Calculations on neutral Cu_i in monoclinic InGa2AlAs4 (C2/m) (32-atom simulation cell, with respect to the elemental phases) with r²SCAN yield a formation energy E_f of -0.25 eV.
Calculations on neutral Mo_Al (next to 3 Al, 12 Co and 1 Mo) in trigonal NbMoCo8Al2 (P3m1) (36-atom simulation cell, with respect to the elemental phases) with SevenNet-l3i5 (machine-learned potential) yield a formation energy E_f of 0.29 eV.
Calculations on neutral Pd_Cu (site 3 of 3) in rhombohedral PdCu6 (R-3m) (Cu-rich case, periodic cell with 28 atoms) with r²SCAN yield a formation energy E_f of -0.25 eV.
With HSE, we obtain for neutral H_i in monoclinic AgVF6 (C2/m) (32-atom simulation cell, with respect to the elemental phases) (remark: doubtful: it includes the strain energy of another functional's geometry) a formation energy E_f of -1.08 eV.
Calculations on neutral V_Ga in cubic TaNiGa (F-43m) (24-atom simulation cell, with respect to the elemental phases) with BEEF-vdW (remark: doubtful: it includes the strain energy of another functional's geometry) yield a formation energy E_f of 4.06 eV.
Calculations on a neutral Co-on-Mo antisite in TiVMoCo (F-43m) (32-atom cell, from the pure elements) with GGA-PBEsol yield a formation energy E_f of 0.10 eV.
With r2SCAN+rVV10, we obtain for neutral V_Sn in orthorhombic Ag2CdSnSe2S2 (Fmm2) (Sn-rich chemical potentials) (remark: ends as Se on Sn's site beside a vacancy of Se) a formation energy E_f of 4.02 eV.
With HSE, we obtain for neutral Ar_i in rhombohedral Ti8CN4 (R-3m) (26-atom simulation cell, with respect to the elemental phases) (remark: doubtful: it includes the strain energy of another functional's geometry) a formation energy E_f of 8.00 eV.
Calculations on a neutral Ba vacancy in Ba5Ti2N6 (P-1) (site 2i at 0.04 0.22 0.05, Ba-rich) with r²SCAN yield a formation energy E_f of 4.02 eV.
With HSE, we obtain for a neutral Hf-on-Zr antisite (next to 6 Bi, 2 Hf and 2 Zr) in HfZr3Bi4 (Pmmn) (32-atom cell, from the pure elements) (remark: doubtful: it includes the strain energy of another functional's geometry) a formation energy E_f of 0.43 eV.
With GGA-PBEsol, we obtain for neutral V_Pt (5-fold site) in tetragonal La2RuPt3As4 (P-4m2) (30-atom simulation cell, with respect to the elemental phases) a formation energy E_f of 1.40 eV.
Calculations on neutral V_La (9-fold site) in tetragonal La3W2N6 (I4/mmm) (33-atom simulation cell, with respect to the elemental phases) with r2SCAN+SOC (remark: doubtful: it includes the strain energy of another functional's geometry) yield a formation energy E_f of 3.67 eV.
With r2SCAN+SOC, we obtain for neutral Te_Sb in orthorhombic AuSbTe2 (Cmmm) (32-atom simulation cell, with respect to the elemental phases) (remark: doubtful: it includes the strain energy of another functional's geometry) a formation energy E_f of -0.05 eV.
Calculations on neutral V_Ga in rhombohedral Hf2GaN (R3m) (28-atom simulation cell, with respect to the elemental phases) with vdW-DF3-opt2 (remark: doubtful: it includes the strain energy of another functional's geometry) yield a formation energy E_f of 3.13 eV.
With HSE, we obtain for neutral F_i in rhombohedral Na3GaF6 (sodium hexafluorogallate) (R-3) (30-atom simulation cell, with respect to the elemental phases) (remark: doubtful: it includes the strain energy of another functional's geometry) a formation energy E_f of 1.08 eV.
With r2SCAN+D3(BJ)-ATM+SOC, we obtain for neutral V_In in trigonal Cu3In2 (P-3m1) (Cu-rich case, periodic cell with 45 atoms) (remark: doubtful) a formation energy E_f of 1.33 eV.
With DFT-LDA, we obtain for neutral Se_i in tetragonal Hg2Zn2Se3Te (P-4m2) (32-atom simulation cell, with respect to the elemental phases) (remark: doubtful: it includes the strain energy of another functional's geometry) a formation energy E_f of 1.16 eV.
Calculations on neutral Ru_La in cubic La2RuPd (Fm-3m) (32-atom simulation cell, with respect to the elemental phases) with TM (remark: doubtful: it includes the strain energy of another functional's geometry) yield a formation energy E_f of 2.65 eV.
Calculations on a neutral H interstitial in La4SnAsS2 (P2/m) (32-atom cell, from the pure elements) with vdW-DF3-opt1 (remark: doubtful: it includes the strain energy of another functional's geometry) yield a formation energy E_f of -0.30 eV.
With r²SCAN, we obtain for neutral V_Ru in hexagonal ScRuSi (Ru-rich chemical potentials) a formation energy E_f of 2.65 eV.
With r²SCAN, we obtain for neutral V_Ru in hexagonal LaRu3Si2 (P6/mmm) (Ru-rich chemical potentials) a formation energy E_f of 1.31 eV.
Calculations on neutral V_Rh in half-Heusler HfRhSb (Rh-rich chemical potentials) with r²SCAN yield a formation energy E_f of 3.58 eV.
With r²SCAN, we obtain for neutral Pd_Zn (site 2 of 3) in tetragonal La2Pd3Zn4Al (P-4m2) (30-atom simulation cell, with respect to the elemental phases) a formation energy E_f of -0.19 eV.
Calculations on a neutral Sr vacancy in SrMg2PtIn (I4mm) (25-atom cell, from the pure elements) with WC (remark: doubtful: it includes the strain energy of another functional's geometry) yield a formation energy E_f of 2.60 eV.